Computed values

r2SCAN meta-GGA gives Cm5Ru2O12 (C2/m) an energy of formation of -2.8 eV/atom.
r2SCAN meta-GGA gives Sr2CrPt3As4 (P-4m2) an energy of formation of -0.8 eV/atom.
r2SCAN+rVV10 predicts that Cl2DyGeHo (P3m1) has an energy of formation of -2.0 eV/atom.
BLYP gives BaIrO6Sc (P312) (remark: doubtful: it includes the strain energy of another functional's geometry) an energy of formation of -2.1 eV/atom.
GAM predicts that SeTe3Zn4 (Cmmm) has an energy of formation of 0.1 eV/atom.
r2SCAN meta-GGA gives In5Mg6 (Cmmm) an energy of formation of -0.1 eV/atom.
r2SCAN meta-GGA gives Hf2Pt3Cu (P4mm) an energy of formation of -1.0 eV/atom.
r2SCAN meta-GGA predicts that FeNi3 (I4/mmm) has an energy of formation of -0.1 eV/atom.
r2SCAN+U gives O8W3Zn2 (R-3m) an energy of formation of -1.9 eV/atom.
HSE06 hybrid DFT predicts that Ti3Rh2In3 (P-62m) (remark: doubtful: it includes the strain energy of another functional's geometry) has an energy of formation of -0.6 eV/atom.
r2SCAN meta-GGA gives Al4Ca3Si2 (C2/m) an energy of formation of -0.4 eV/atom.
r2SCAN+D3 gives GaNdO3 (Pnma) an energy of formation of -3.0 eV/atom.
r2SCAN meta-GGA predicts that Cd4MgS4Se (R3m) has an energy of formation of -1.0 eV/atom.
HSE06 hybrid DFT gives GaPd5Y (P4/mmm) an energy of formation of -0.9 eV/atom.
r2SCAN+U gives NiO6Pb2Te (Fm-3m) an energy of formation of -1.3 eV/atom.
r2SCAN meta-GGA gives Sc3AgAl3Sn2 (P-62m) an energy of formation of -0.5 eV/atom.
r2SCANh gives O4UZn (P21/c) an energy of formation of -2.8 eV/atom.
r2SCAN+rVV10 gives C4Cl2O4Os (P42/mnm) an energy of formation of -0.8 eV/atom.
HSE06 hybrid DFT gives Mg4Au3Bi (R-3m) an energy of formation of -0.4 eV/atom.
r2SCAN+U predicts that Ag3F8Np (I4/mmm) has an energy of formation of -2.4 eV/atom.
DFT (PBEsol) predicts that PdAuSb2 (P-3m1) has an energy of formation of -0.3 eV/atom.
r2SCAN0 gives MnO3Y (P63cm) an energy of formation of -3.1 eV/atom.
HSE06 hybrid DFT predicts that Ba5OS4 (R-3m) has an energy of formation of -2.3 eV/atom.
r2SCAN meta-GGA gives LiTlMgF6 (P42nm) an energy of formation of -2.9 eV/atom.
r2SCAN meta-GGA gives La2NbO5 (P21/c) an energy of formation of -3.4 eV/atom.
r2SCAN meta-GGA gives Chevrel-phase Mo3Te4 an energy of formation of -0.3 eV/atom.
r2SCAN+rVV10 predicts that HgBeTe2 (Pna21) has an energy of formation of -0.3 eV/atom.
r2SCAN meta-GGA predicts that CeLi3S6Zr2 (C2/m) has an energy of formation of -1.8 eV/atom.
HSE06 hybrid DFT gives LaNaO6SbSc (Pc) an energy of formation of -2.7 eV/atom.
r2SCAN meta-GGA gives SrY2Ag2Al7 (R-3m) an energy of formation of -0.5 eV/atom.
r2SCAN meta-GGA predicts that CrInS3 (R3c) has an energy of formation of -0.9 eV/atom.
r2SCAN meta-GGA gives Ca3Ru (R-3m) an energy of formation of 0.1 eV/atom.